Formula & Space group & Theory & Remark & Result \\
\hline
NbCu2Pt & P4/mmm & PET-MAD-S 1.6 (machine-learned potential) & - & unit cell volume (Z = 1) 57.51 Å³ \\
Ti2Se3 & R-3c & HISS & - & unit cell volume (hexagonal axes) 628.5 Å³; number of formula units Z 6 \\
TaTe2 & P63/mmc & PBE+D3(BJ) & - & unit cell volume (12 atoms) 303.3 Å³; volume per atom 25.27 Å³ \\
theta-Al2O3 & - & r2SCAN+U & - & unit cell volume (20 atoms) 187.2 Å³; volume per atom 9.360 Å³ \\
GeSiCSn & Cm & PET-MAD-S 1.6 (machine-learned potential) & - & unit cell volume 292.1 Å³; number of formula units Z 4 \\
TaAs2 & C2/m & r²SCAN & - & unit cell volume 217.0 Å³; number of formula units Z 4 \\
NdY2Ta3O12 & C2/c & r²SCAN & - & unit cell volume 907.9 Å³; number of atoms in the cell 72 \\
Hg3Zn5S8 & Pm & PET-OMat-S (machine-learned potential) & - & unit cell volume (16 atoms) 360.9 Å³ \\
FrRbTiSe3 & C2/m & r2SCAN+rVV10 & - & unit cell volume (Z = 4) 878.6 Å³; volume per atom 36.61 Å³ \\
Mg2LaTaO6 & C2/m & r²SCAN & - & unit cell volume 268.8 Å³; number of atoms in the cell 20 \\
antiperovskite Ti3InC & Pm-3m & LDA & - & unit cell volume (5 atoms) 71.93 Å³ \\
Ag2TlPBr6 & R-3 & MACE-MPA-0 (machine-learned potential) & - & unit cell volume (hexagonal axes, 30 atoms) 997.6 Å³ \\
monoclinic Cu2GeS3 & Cc & MACE-MPA-0 (machine-learned potential) & - & unit cell volume 447.8 Å³; number of atoms in the cell 24 \\
AgZnInTe3 & C2221 & r²SCAN & - & unit cell volume (24 atoms) 771.6 Å³; volume per atom 32.15 Å³ \\
KGeP & P3m1 & GGA-PBEsol & - & unit cell volume (3 atoms) 74.28 Å³ \\
Sn2GeC2 & Imm2 & PET-OMAD-S (machine-learned potential) & doubtful: the cells may differ in a second way, such as a distortion that only some of them made, so their differences needn't come from the stated change & unit cell volume (20 atoms) 394.5 Å³; volume per atom 19.73 Å³ \\
Ga2SiO5 & Pnma & PBE+D4 & - & unit cell volume 367.7 Å³; number of formula units Z 4 \\
BiBO3 & P21/c & r²SCAN & - & unit cell volume (Z = 4) 254.2 Å³; volume per atom 12.71 Å³ \\
Sc3Mg13 & Amm2 & r²SCAN & - & unit cell volume (32 atoms) 731.5 Å³; volume per atom 22.86 Å³ \\
VO & P4/nmm & r²SCAN & - & unit cell volume (4 atoms) 35.41 Å³ \\
RbVF3 & P63/mmc & r2SCAN+U & - & unit cell volume (20 atoms) 309.4 Å³ \\
HfNbC2 & Fd-3m & MACE-MPA-0 (machine-learned potential) & - & unit cell volume (64 atoms) 762.3 Å³ \\
Ba2BiSbO6 & P4/mmm & GGA-PBEsol & - & unit cell volume 158.3 Å³; number of atoms in the cell 10 \\
NaLaSe2 & R-3m & PET-MAD-S 1.6 (machine-learned potential) & - & unit cell volume (hexagonal axes) 338.9 Å³; number of formula units Z 3; volume per atom 28.24 Å³ \\